Calculated properties

Calculations on GaNi<sub>2</sub>Pt (space group I-4m2, #119) with DFT (PBEsol) yield a density of states N(E) averaged over approximately E<sub>F</sub> ± 0.2 eV of 1.254 states/eV per atom, a Fermi velocity averaged over the Fermi surface of 2.186 10⁵ m/s, an electron spin polarization in an energy window around E<sub>F</sub> of -10.53 %, a G<sub>VRH</sub> of 67.20 GPa, an E<sub>VRH</sub> of 182.9 GPa and a second-order elastic constant C<sub>11</sub> of 274.9 GPa.
Calculations on Cu<sub>4</sub>AuRh (space group Pmmm, #47) (-1.5% biaxial strain in the (001) plane) with r2SCAN meta-GGA yield a density of states N(E) averaged over approximately E<sub>F</sub> ± 0.2 eV of 0.651 states/eV per atom, an energy relative to the unstrained structure of 3.095 meV per atom and a ⟨σ<sub>∥</sub>⟩ (tension positive) of -2.247 GPa.